DFT results

Compound  Symmetry  Method  Result
magnetite (iron(II,III) oxide)  #227  AM05+U  volume of the conventional unit cell (56 atoms) 582.7 Å³
Ir3Ga2Al  P4/mmm  HSE06  volume of the conventional unit cell (Z = 1) 81.79 Å³
HfMoN2  Pnnm  PET-OMAD-S (machine-learned potential)  volume of the conventional unit cell (8 atoms) 86.07 Å³
tetragonal Cu2 Ga1 In5 P4 S4  #121  HSE06  volume of the conventional unit cell (32 atoms) 732.0 Å³; volume per atom 22.88 Å³
PbS2  Fd-3m  r2SCAN  volume of the conventional unit cell (48 atoms) 1268 Å³
rhombohedral Bi1 Sb1 Te3  #160  rev-vdW-DF2  volume of the conventional unit cell (hexagonal axes, Z = 3) 507.4 Å³
rhombohedral Al1 Ga3 Mg1 O8 Zn1  #160  SevenNet-l3i5+D3(BJ) (machine-learned potential)  volume of the conventional unit cell (hexagonal axes) 433.9 Å³; number of formula units Z 3; volume per atom 10.33 Å³
orthorhombic triiron boride  #62  r2SCAN  volume of the conventional unit cell 159.1 Å³; number of atoms in the cell 16; volume per atom 9.942 Å³
SnSi3Ge4  P-43m  HSE06  volume of the conventional unit cell 184.3 Å³; number of formula units Z 1; volume per atom 23.04 Å³
hexagonal N3 Ta2 Zr1  #187  PET-OMat-S (machine-learned potential)  volume of the conventional unit cell (12 atoms) 137.6 Å³; volume per atom 11.46 Å³
orthorhombic O1 Pd1 Pt1 Te1  #25  PBEsol  volume of the conventional unit cell (4 atoms) 74.13 Å³
trigonal Al1 As3 B1 Ga1  #156  PBE  volume of the conventional unit cell 122.0 Å³; number of formula units Z 1; volume per atom 20.33 Å³